Calculated properties

formula	space group	method	remark	magnetic moment [μB/formula unit]
rhodium beryllium tin boride Rh6BeSn5B	P-62m	DFT-r2SCAN	-	0.00
Au2O	Pn-3m	r2SCAN+rVV10	-	0.00
Ba24Nb15TeO64	R3m	DFT-r2SCAN	the magnetic order is undecided	1.00
cadmium indium tin arsenide CdIn2SnAs4	I-42m	HSE06+D3	-	0.00
GeSi2O6	P21	DFT-r2SCAN	-	0.00
Li3Sc3MgCu4Ga4	R3m	DFT-PBEsol	-	0.00
aluminum titanium sulfide AlTi2S6	P-31m	vdW-DF3-opt2	-	0.00
AlTa8IO25	I-4	DFT-HSE06	-	0.00
YCu5Si3	Cmcm	DFT-r2SCAN	-	0.00
strontium copper iodide Sr2CuI6	C2/m	DFT (LDA)	-	0.00
Pd-Co-In compound Pd2CoIn	P4/mmm	DFT-r2SCAN	another spin order may be lower	1.96
zinc beryllium sulfide Zn3BeS4	R3m	DFT-HSE06	-	0.00